| Formula | Symmetry | Functional | Average interband dielectric loss factor ε″ over the 800–2500 nm band |
|---|---|---|---|
| YPtGe | Pnma | DFT-r2SCAN | 20 |